{"compound": "BeCu2Se4Si", "space_group": "#82", "method": "HSE06", "unit cell volume (Z = 2) [Å³]": 317.8, "volume per atom [Å³]": 19.86}